Computed values

Compound	Symmetry	Method	Result
BaWN3	C2/m	r2SCAN, harmonic	lowest optical phonon at Γ (negative if imaginary) by r2SCAN 22 cm⁻¹; highest phonon at Γ without the LO shift by r2SCAN 1300 cm⁻¹; lowest phonon among the waves that double the cell (negative if imaginary) by r2SCAN 24 cm⁻¹; most imaginary phonon (negative, or 0 if there is none) by r2SCAN -30 cm⁻¹; top of the phonon spectrum by r2SCAN 1303 cm⁻¹
Li2MgNiO4	P2/c	r2SCAN, harmonic	lowest optical phonon at Γ (negative if imaginary) by r2SCAN 198 cm⁻¹; highest phonon at Γ without the LO shift by r2SCAN 626 cm⁻¹; lowest phonon among the waves that double the cell (negative if imaginary) by r2SCAN 94 cm⁻¹; most imaginary phonon (negative, or 0 if there is none) by r2SCAN 0 cm⁻¹; top of the phonon spectrum by r2SCAN 672 cm⁻¹; mean phonon frequency by r2SCAN 415 cm⁻¹
Mn₂FeB₂	P4/mbm	r2SCAN, harmonic	lowest optical phonon at Γ (negative if imaginary) by r2SCAN 217 cm⁻¹; highest phonon at Γ without the LO shift by r2SCAN 704 cm⁻¹; lowest phonon among the waves that double the cell (negative if imaginary) by r2SCAN 143 cm⁻¹; most imaginary phonon (negative, or 0 if there is none) by r2SCAN 0 cm⁻¹; top of the phonon spectrum by r2SCAN 704 cm⁻¹; mean phonon frequency by r2SCAN 368 cm⁻¹
Y3InO6	R-3	r2SCAN, harmonic	lowest optical phonon at Γ (negative if imaginary) by r2SCAN 98 cm⁻¹; highest phonon at Γ without the LO shift by r2SCAN 614 cm⁻¹; lowest phonon among the waves that double the cell (negative if imaginary) by r2SCAN 71 cm⁻¹; most imaginary phonon (negative, or 0 if there is none) by r2SCAN 0 cm⁻¹; top of the phonon spectrum by r2SCAN 635 cm⁻¹; mean phonon frequency by r2SCAN 319 cm⁻¹
RhTc₂O₆	P3̄1m	r2SCAN, harmonic	lowest optical phonon at Γ (negative if imaginary) by r2SCAN 139 cm⁻¹; highest phonon at Γ without the LO shift by r2SCAN 746 cm⁻¹; lowest phonon among the waves that double the cell (negative if imaginary) by r2SCAN 106 cm⁻¹; most imaginary phonon (negative, or 0 if there is none) by r2SCAN 0 cm⁻¹; top of the phonon spectrum by r2SCAN 765 cm⁻¹; mean phonon frequency by r2SCAN 421 cm⁻¹